Simulation summary

* CsNaFeO3 in C2/c: r2SCAN+U unit cell volume 368.4 Å³, number of atoms in the cell 24
* L12 Pd3Pt in Pm-3m: DFT-PBE unit cell volume (Z = 1) 61.50 Å³
* Ni<sub>4</sub>Al<sub>5</sub> in P-1, no. 2: BEEF-vdW unit cell volume (9 atoms) 115.0 Å³
* YTaN2 in Pnma: DFT-r2SCAN unit cell volume (16 atoms) 200.6 Å³
* SnSSe in I2<sub>1</sub>2<sub>1</sub>2<sub>1</sub>, no. 24: MACE-MPA-0 (machine-learned potential) unit cell volume 372.5 Å³, number of atoms in the cell 12
* LiTiS<sub>2</sub> in R-3m, no. 166: DFT-r2SCAN unit cell volume (hexagonal axes, 24 atoms) 389.3 Å³, volume per atom 16.22 Å³
* Mn<sub>8</sub>Ru<sub>3</sub>Pd in P4/mmm, no. 123: DFT-r2SCAN (remark: doubtful: it relaxed to a cell whose proportions differ from the given one's by over 8%) unit cell volume (12 atoms) 167.8 Å³
* Ca<sub>2</sub>Co<sub>5</sub>B<sub>4</sub> in Fmmm, no. 69: DFT-r2SCAN unit cell volume (Z = 4) 492.8 Å³
* CsO4I in I41/amd: DFT-r2SCAN unit cell volume 530.8 Å³, number of formula units Z 4
* AgBC<sub>4</sub>N<sub>4</sub> in P-43m, no. 215: DFT (LDA) unit cell volume (Z = 1) 179.2 Å³
* Hf<sub>3</sub>Zr<sub>3</sub>AlSb<sub>2</sub> in P-62m, no. 189: DFT-r2SCAN unit cell volume (Z = 1) 196.6 Å³, volume per atom 21.84 Å³
* AgPF<sub>4</sub> in P4/mmm, no. 123: DFT-PBEsol unit cell volume (Z = 1) 73.56 Å³
* RbCuIn<sub>2</sub>Br<sub>8</sub> in R-3, no. 148: r2SCAN+rVV10 unit cell volume (hexagonal axes) 1117 Å³, number of atoms in the cell 36
* TlCdAsTe<sub>3</sub> in P2<sub>1</sub>/m, no. 11: r2SCAN+rVV10 unit cell volume 375.0 Å³, number of atoms in the cell 12, volume per atom 31.25 Å³
* TiTaNbMn3 in I4/mmm: MACE-MPA-0 (machine-learned potential) unit cell volume (24 atoms) 337.0 Å³
* K<sub>3</sub>SbS<sub>4</sub> in R3c, no. 161: DFT-r2SCAN unit cell volume (hexagonal axes, Z = 6) 1408 Å³